{"compound": "Mg14NiO16Zn", "space_group": "P4/mmm", "method": "HSE06", "maximum absolute site-projected moment within Ni spheres [Bohr magnetons]": 1.69}
{"compound": "Li3O4Pu", "space_group": "I4/mmm", "experimental value": "Li3O4Pu (tetragonal): density 6.45 g/cm³", "method": "r2SCAN+U", "ΔE_hull [meV per atom]": 0.0, "theoretical density [g cm⁻³]": 6.62}
{"compound": "GdO12Sc3Y2", "space_group": "Cm", "method": "r2SCAN", "remark": "the magnetic order is undecided", "largest atomic magnetic moment [Bohr magnetons]": 6.85}
{"compound": "AgCuScY", "space_group": "F-43m", "method": "PBEsol", "bulk resistivity at room temperature [μΩ cm]": 30.4}